Simulation summary

Y6Ir2O (P21/c) by r2SCAN => ΔE_hull 28 meV/atom, crystal binding energy relative to isolated atoms 5.87 eV per atom, DOS at the Fermi level 0.76 per eV per atom, bare Sommerfeld coefficient 16.11 mJ/(mol K²), mass density 7.31 g/cm^3, heat of formation with spin-orbit effects included -1.218 eV per atom
CoNiCuAl (F-43m) by PBEsol+DMFT => γ 10.336 mJ/(mol K²)
TiNb2Sn (P4/mmm) by r2SCAN => ΔE_hull 48 meV/atom, crystal binding energy relative to isolated atoms 5.45 eV per atom, DOS at the Fermi level 0.68 per eV per atom, bare Sommerfeld coefficient 6.40 mJ/(mol K²), mass density 7.99 g/cm^3, heat of formation with spin-orbit effects included -0.245 eV per atom
hexagonal B2Co3Dy (P6/mmm) by r2SCAN => molar heat capacity at constant volume at 50 K 19.2 J/(mol K), molar heat capacity at constant volume at 100 K 55.8 J/(mol K), molar heat capacity at constant volume at 200 K 100.2 J/(mol K), molar heat capacity at constant volume at 298 K 121.8 J/(mol K), molar heat capacity at constant volume at 600 K 141.6 J/(mol K), molar heat capacity at constant volume at 1000 K 146.4 J/(mol K)
monoclinic Pd5Zn2 (C2/c) by r2SCAN => ΔE_hull 35 meV/atom, crystal binding energy relative to isolated atoms 3.73 eV per atom, DOS at the Fermi level 0.38 per eV per atom, bare Sommerfeld coefficient 6.30 mJ/(mol K²), mass density 10.86 g/cm^3
BaCaGa (P4/nmm) by r2SCAN => ΔE_hull 31 meV/atom, crystal binding energy relative to isolated atoms 2.66 eV per atom, DOS at the Fermi level 1.05 per eV per atom, bare Sommerfeld coefficient 7.41 mJ/(mol K²), mass density 3.73 g/cm^3
GaNV2 MAX phase by r2SCAN => ΔE_hull 7 meV/atom, crystal binding energy relative to isolated atoms 5.11 eV per atom, DOS at the Fermi level 0.68 per eV per atom, bare Sommerfeld coefficient 6.40 mJ/(mol K²), mass density 6.61 g/cm^3
Ag2O(SO4) (C2/m) by r2SCAN => molar heat capacity at constant volume at 50 K 45.6 J/(mol K), molar heat capacity at constant volume at 100 K 79.2 J/(mol K), molar heat capacity at constant volume at 200 K 119.2 J/(mol K), molar heat capacity at constant volume at 298 K 144.0 J/(mol K), molar heat capacity at constant volume at 600 K 178.4 J/(mol K), molar heat capacity at constant volume at 1000 K 191.2 J/(mol K)
orthorhombic GeTaV (Pnma) by PBEsol+DMFT => γ 4.014 mJ/(mol K²)
cubic FeGaMnV (F-43m), +3.6% strain along [111], no Poisson relaxation by PBEsol+DMFT => γ 19.900 mJ/(mol K²)
orthorhombic Ga3In5 (Cmmm) by r2SCAN => crystal binding energy relative to isolated atoms 2.50 eV per atom, DOS at the Fermi level 0.41 per eV per atom, bare Sommerfeld coefficient 7.76 mJ/(mol K²), mass density 7.01 g/cm^3
cubic Cu3Ge2Nb2O12 (Pn-3) by r²SCAN+U, quasi-harmonic to first order, at constant pressure, with the electrons' part, if any => C_P (r²SCAN+U, T = 300 K) 357 J/(mol K)
amorphous Al67Si27Zr6 oxide by r²SCAN+rVV10 (remark: a learned potential made the glass) => phonon contribution to the entropy at room temperature 1.62 k_B per atom, ZPE 93.7 meV/atom
monoclinic Se4VZr (P2/m) by PBEsol+DMFT => γ 29.922 mJ/(mol K²)
monoclinic NbTe2 (C2/m) by PBEsol+DMFT => γ 3.174 mJ/(mol K²) [measured: Sommerfeld coefficient = 3 mJ/(mol K²)]
orthorhombic CdO6Pt3 (Cmmm) by r2SCAN => molar heat capacity at constant volume at 50 K 31 J/(mol K), molar heat capacity at constant volume at 100 K 75 J/(mol K), molar heat capacity at constant volume at 200 K 141 J/(mol K), molar heat capacity at constant volume at 298 K 183 J/(mol K), molar heat capacity at constant volume at 600 K 229 J/(mol K), molar heat capacity at constant volume at 1000 K 241 J/(mol K)
hexagonal Co6PtRh (P-6m2) by PBEsol+DMFT => γ 117.60 mJ/(mol K²)
tetragonal FeGeNU (P4/nmm) by r2SCAN => ΔE_hull 14 meV/atom, crystal binding energy relative to isolated atoms 5.53 eV per atom, DOS at the Fermi level 0.80 per eV per atom, bare Sommerfeld coefficient 7.52 mJ/(mol K²), mass density 10.09 g/cm^3, heat of formation with spin-orbit effects included -0.869 eV per atom
tetragonal Al2FeHf2Ir2Mn (P-4m2) by r2SCAN => ΔE_hull 60 meV/atom, crystal binding energy relative to isolated atoms 5.96 eV per atom, DOS at the Fermi level 0.59 per eV per atom, bare Sommerfeld coefficient 11.04 mJ/(mol K²), mass density 12.25 g/cm^3, heat of formation with spin-orbit effects included -0.705 eV per atom
hexagonal In3Pt2Y3Zn (P-62m) by r2SCAN => ΔE_hull 1 meV/atom, crystal binding energy relative to isolated atoms 4.55 eV per atom, DOS at the Fermi level 0.37 per eV per atom, bare Sommerfeld coefficient 7.92 mJ/(mol K²), mass density 9.07 g/cm^3, heat of formation with spin-orbit effects included -0.939 eV per atom
orthorhombic CaInK2Sb2 (Ibam) by r²SCAN+rVV10 => ΔE_hull 66 meV/atom, crystal binding energy relative to isolated atoms 2.73 eV per atom, DOS at the Fermi level 0.22 per eV per atom, bare Sommerfeld coefficient 3.12 mJ/(mol K²), mass density 3.68 g/cm^3, heat of formation with spin-orbit effects included -0.678 eV per atom
open-framework Si (Si24) (Cmcm) by r2SCAN => lowest q = 0 optical phonon frequency ν_opt (minus sign if imaginary) 59.32 cm^-1, mean linear expansion coefficient α at room temperature 1.957 ppm/K, Grüneisen constant γ at room temperature 0.324, heat capacity at constant pressure at 300 K 2.392 k_B per atom, entropy S at T = 298.15 K 2.367 k_B per atom [measured: Si (Fd-3m): linear thermal expansion coefficient = 2.49 10⁻⁶/K (270 to 291 K), Grüneisen parameter = 0.46 (thermal Grüneisen parameter), heat capacity = 19.7 J/(mol K) (298 K), standard entropy = 18.83 J/(mol K) (298.15 K)]
orthorhombic Ba4O10Ru3 (Cmce) by r2SCAN => molar heat capacity at constant volume at 50 K 83 J/(mol K), molar heat capacity at constant volume at 100 K 177 J/(mol K), molar heat capacity at constant volume at 200 K 292 J/(mol K), molar heat capacity at constant volume at 298 K 348 J/(mol K), molar heat capacity at constant volume at 600 K 401 J/(mol K), molar heat capacity at constant volume at 1000 K 416 J/(mol K)
tetragonal HfIn5Pd (P4/mmm) by r2SCAN => ΔE_hull 89 meV/atom, crystal binding energy relative to isolated atoms 3.46 eV per atom, DOS at the Fermi level 0.35 per eV per atom, bare Sommerfeld coefficient 5.67 mJ/(mol K²), mass density 9.23 g/cm^3, heat of formation with spin-orbit effects included -0.257 eV per atom